First-principles data

formula  space group  functional  film k at 193 nm  n_film(193 nm)  thickness for OD 3 at 193 nm [nm]
MnTi  Pm-3m, No. 221  r²SCAN, with independent particles  2.24  0.69  51